According to HSEsol, KMgInSb2 in P3m1 has a unit cell volume of 161.1 Å³ and a number of atoms in the cell of 5.

At the PET-OMat-S (machine-learned potential) level, Al4CdIr4Mg3Rh4 in P-43m shows a unit cell volume of 232.1 Å³ and a number of formula units Z of 1.

At the r2SCANh level, GeLu7Nb7O32W in P1 shows a unit cell volume (Z = 1) of 570.2 Å³.

According to r2SCAN, MgIrO3 in R-3 has a unit cell volume (hexagonal axes, Z = 6) of 319.2 Å³ and a volume per atom of 10.64 Å³.

According to r2SCAN, B5C7Ca2 in Pmm2 has a unit cell volume of 162.8 Å³ and a number of atoms in the cell of 14.

At the PBE level, N3Nb2Ta4 in C2/m shows a unit cell volume of 243.1 Å³ and a number of formula units Z of 2.

According to PBE, CaCo10Zr in P6/mmm has a unit cell volume of 161.2 Å³ and a number of formula units Z of 1.

According to MACE-MPA-0 (machine-learned potential), iron palladium (FePd) in P-6m2 has a unit cell volume of 28.21 Å³ and a number of formula units Z of 1.

According to r2SCAN, Ca2Pd4ScSn3 in P-4m2 has a unit cell volume (Z = 1) of 221.8 Å³ and a volume per atom of 22.18 Å³.

At the r2SCAN+rVV10 level, 2H-vanadium ditelluride in P6_3/mmc shows a unit cell volume (6 atoms) of 157.0 Å³ and a volume per atom of 26.17 Å³.

According to PBEsol, thallium bismuth sulfide (TlBiS2) in P-6m2 has a unit cell volume of 117.2 Å³ and a number of formula units Z of 1.

At the r2SCAN level, B4CoNiW4 in Pmmm shows a unit cell volume (Z = 1) of 101.9 Å³.

At the PET-OMat-S+D3(BJ) (machine-learned potential) level, chalcopyrite lithium indium selenide shows a unit cell volume (16 atoms) of 409.2 Å³ and a volume per atom of 25.57 Å³.

At the r2SCAN level, Ir6RhSc in Fm-3m shows a unit cell volume (Z = 4) of 464.0 Å³.

At the PBEsol level, copper(II) stannate (CuSnO3) in Pnma shows a unit cell volume (20 atoms) of 218.0 Å³ and a volume per atom of 10.90 Å³.

At the LDA level, Al3PdRh2Zr3 in P-62m shows a unit cell volume (9 atoms) of 149.9 Å³.

According to LDA, MnZn3S4 in Pm-3m has a unit cell volume (Z = 1) of 121.7 Å³ and a volume per atom of 15.22 Å³.

At the PET-OMat-S (machine-learned potential) level, AgAu4Sn in P-6m2 shows a unit cell volume (Z = 1) of 115.3 Å³ and a volume per atom of 19.22 Å³.

According to r2SCAN+U, CoMo2O10Sb2 in C2/c has a unit cell volume of 804.6 Å³, a number of atoms in the cell of 60 and a volume per atom of 13.41 Å³.

According to r2SCAN, BiLiSr in Pnma has a unit cell volume (Z = 4) of 348.2 Å³.

According to r2SCAN, FeGe2In3Y3 in P-62m has a unit cell volume of 197.5 Å³ and a number of atoms in the cell of 9.

At the HSE06 level, CTaTi2 in P6_3/mmc shows a unit cell volume of 113.4 Å³, a number of atoms in the cell of 8 and a volume per atom of 14.18 Å³.

According to r2SCAN+U, GdNpO4 in P4/mmm has a unit cell volume (Z = 1) of 77.22 Å³.

At the PBEsol level, Br5Pb2Rb in I4/mcm shows a unit cell volume (32 atoms) of 1016 Å³ and a volume per atom of 31.74 Å³.

At the HSE06 level, NiGeO3 in R32 shows a unit cell volume (hexagonal axes) of 284.9 Å³ and a number of formula units Z of 6.

According to PBEsol, Co3Rh2 in I4/mmm has a unit cell volume of 117.7 Å³ and a number of formula units Z of 2.

At the PBEsol level, NbRh3Ti2 in P4/mmm shows a unit cell volume of 88.36 Å³ and a number of formula units Z of 1.

According to BLYP, LaBi2Pb in P4/mmm has a unit cell volume (4 atoms) of 140.0 Å³.

At the r2SCAN+rVV10 level, titanium pyroarsenate (TiAs2O7) in C2/c shows a unit cell volume of 498.0 Å³ and a number of formula units Z of 4.

According to HSE06, Br2IPbRb in Cmc2_1 has a unit cell volume (Z = 4) of 803.2 Å³.

At the r2SCAN+rVV10 level, PrAuSb2 in P4/nmm shows a unit cell volume of 204.0 Å³, a number of atoms in the cell of 8 and a volume per atom of 25.50 Å³.

According to PBE, Pd3Rb2Se4 in Fmmm has a unit cell volume (36 atoms) of 1033 Å³ and a volume per atom of 28.69 Å³.